Simulation summary

According to PET-OMAD-S (machine-learned potential), AlB2-type YB2 [P6/mmm] has a Voigt–Reuss–Hill shear modulus of 139.6 GPa, an aggregate Young's modulus Y (VRH) of 321.5 GPa, an elastic stiffness constant C11 of 329.1 GPa, an elastic stiffness constant C12 of 50.47 GPa, an elastic stiffness constant C13 of 78.29 GPa and an elastic stiffness constant C33 of 312.6 GPa.
According to PET-OMAD-S (machine-learned potential), Mo2Ta [I4/mmm, no. 139] has a Voigt–Reuss–Hill shear modulus of 83.67 GPa, an aggregate Young's modulus Y (VRH) of 224.4 GPa, an elastic stiffness constant C11 of 388.1 GPa, an elastic stiffness constant C12 of 158.6 GPa, an elastic stiffness constant C13 of 162.3 GPa and an elastic stiffness constant C33 of 369.8 GPa.
Experiment gives BrK (Fm-3m) a shear modulus of 8 GPa (polycrystal, 97% dense), a Young's modulus of 26.9 GPa (cubic, single crystal), a C11 of 34.63 GPa (300 K), a C12 of 5.8 GPa (NaCl type, single crystal, 298 K, adiabatic) and a C44 of 5.07 GPa (cubic, single crystal, 298 K). At the PBE level, rock-salt BrK [Fm-3m, no. 225] shows a Voigt–Reuss–Hill shear modulus of 7.50 GPa, an aggregate Young's modulus Y (VRH) of 18.99 GPa, an elastic stiffness constant C11 of 30.44 GPa, an elastic stiffness constant C12 of 5.07 GPa and an elastic stiffness constant C44 of 5.20 GPa.
Measurements on AlAs (F-43m) find a shear modulus of 44 GPa and a Young's modulus of 116 GPa. According to PET-OMAD-S (machine-learned potential), WZ AlAs has a Voigt–Reuss–Hill shear modulus of 35.32 GPa, an aggregate Young's modulus Y (VRH) of 90.76 GPa, an elastic stiffness constant C11 of 121.8 GPa, an elastic stiffness constant C12 of 52.88 GPa, an elastic stiffness constant C13 of 35.53 GPa and an elastic stiffness constant C33 of 141.2 GPa.
According to MACE-MPA-0 (machine-learned potential), AsPTa [C2/m, no. 12] has a Voigt–Reuss–Hill shear modulus of 80.14 GPa, an aggregate Young's modulus Y (VRH) of 207.7 GPa, a Poisson's ratio (Voigt–Reuss–Hill average) of 0.296, a polycrystalline longitudinal sound velocity of 5.425 km s⁻¹, a transverse wave speed cT in a polycrystalline solid of 2.921 km s⁻¹ and a ΘD (elastic) of 378.3 K.
According to PET-OMAD-S (machine-learned potential), BInP2 [P3m1, no. 156] has a Voigt–Reuss–Hill shear modulus of 44.97 GPa, an aggregate Young's modulus Y (VRH) of 115.5 GPa, an elastic stiffness constant C11 of 125.8 GPa, an elastic stiffness constant C12 of 50.99 GPa, an elastic stiffness constant C13 of 61.02 GPa and an elastic stiffness constant C33 of 243.6 GPa.
According to PET-OMAD-S (machine-learned potential), AgAl [I4_1/amd, no. 141] has a Voigt–Reuss–Hill shear modulus of 20.43 GPa, an aggregate Young's modulus Y (VRH) of 57.35 GPa, an elastic stiffness constant C11 of 142.3 GPa, an elastic stiffness constant C12 of 89.22 GPa, an elastic stiffness constant C13 of 62.39 GPa and an elastic stiffness constant C33 of 177.3 GPa.
At the PBEsol level, AsNb [I4_1md, no. 109] shows a Voigt–Reuss–Hill shear modulus of 95.96 GPa, an aggregate Young's modulus Y (VRH) of 244.0 GPa, an elastic stiffness constant C11 of 292.1 GPa, an elastic stiffness constant C12 of 154.5 GPa, an elastic stiffness constant C13 of 122.5 GPa and an elastic stiffness constant C33 of 235.6 GPa.
At the PBE+D3(BJ) level, Ga3InSe3Te [P3m1, no. 156] (remark: doubtful) shows a Voigt–Reuss–Hill shear modulus of 14.02 GPa, an aggregate Young's modulus Y (VRH) of 36.13 GPa, an elastic stiffness constant C11 of 66.15 GPa, an elastic stiffness constant C12 of 31.10 GPa, an elastic stiffness constant C13 of 10.53 GPa and an elastic stiffness constant C33 of 37.63 GPa.
At the MACE-MPA-0 (machine-learned potential) level, AsIn3P2 [I-4m2, no. 119] shows a Voigt–Reuss–Hill shear modulus of 26.14 GPa, an aggregate Young's modulus Y (VRH) of 69.02 GPa, an elastic stiffness constant C11 of 105.0 GPa, an elastic stiffness constant C12 of 33.55 GPa, an elastic stiffness constant C13 of 52.77 GPa and an elastic stiffness constant C33 of 86.85 GPa.
At the PET-OMAD-S (machine-learned potential) level, ScCu2Si2 [I4/mmm] shows a Voigt–Reuss–Hill shear modulus of 60.62 GPa, an aggregate Young's modulus Y (VRH) of 156.2 GPa, an elastic stiffness constant C11 of 192.0 GPa, an elastic stiffness constant C12 of 69.40 GPa, an elastic stiffness constant C13 of 91.07 GPa and an elastic stiffness constant C33 of 226.5 GPa.
According to PBEsol, ordered In0.75Ga0.25N [P-4m2, no. 115] has a Voigt–Reuss–Hill shear modulus of 61.30 GPa, an aggregate Young's modulus Y (VRH) of 161.2 GPa, an elastic stiffness constant C11 of 246.9 GPa, an elastic stiffness constant C12 of 64.03 GPa, an elastic stiffness constant C13 of 123.0 GPa and an elastic stiffness constant C33 of 195.7 GPa.